Crystal, Space group, Method, Result
L12 NiAu₃, -, EAM (force field), cell volume V 62.37 Å³; number of atoms in the cell 4
LuGaO3, R32, PBE, unit cell volume (hexagonal axes) 356.5 Å³; number of formula units Z 6
Mg₂SnO₄ (magnesium orthostannate), "Imma, orthorhombic", HSE06, unit-cell volume 638.5 Å³; number of atoms in the cell 56
LuInGa₂O₆, "Ibca, orthorhombic", r2SCAN, unit-cell volume 1866 Å³; number of formula units Z 16
defect chalcopyrite CdAl2Se4, I-4, r2SCAN, volume of the conventional unit cell 364.8 Å³; number of atoms in the cell 14
Pb₂IrBiO₆, "R3̄, rhombohedral", r2SCAN, unit cell volume (hexagonal axes) 434.4 Å³; number of formula units Z 3
Cr₉Ag₂CuO₁₆, "P4̄m2, tetragonal", PBE+U, unit-cell volume (28 atoms) 320.0 Å³; volume per atom 11.43 Å³
K₄NiP₂S₈, "P1̄, triclinic", r2SCAN+rVV10, cell volume V 374.8 Å³; number of formula units Z 1; volume per atom 24.98 Å³